* LaZrZn2 in P4/mmm: DFT-r2SCAN real part of the dielectric function at 633 nm -0.20, ε″(633 nm) 19
* YScPdCu in Amm2: DFT-r2SCAN real part of the dielectric function at 633 nm -6.6, ε″(633 nm) 13